DFT results

formula, symmetry, functional, result
MgCu15Zn4, P4/mmm, r²SCAN, volume of the conventional unit cell (20 atoms) 242.0 Å³; volume per atom 12.10 Å³
TiSi4C5, R3m, GFN1-xTB (tight binding), "unit-cell volume (hexagonal axes, Z = 3) 339.1 Å³"
trigonal Th₂HfO₆, "P3̄m1, no. 164", r²SCAN, volume of the unit cell (9 atoms) 120.1 Å³
cubic YPb₃, "Pm3̄m, no. 221", r²SCAN, conventional cell volume (4 atoms) 114.8 Å³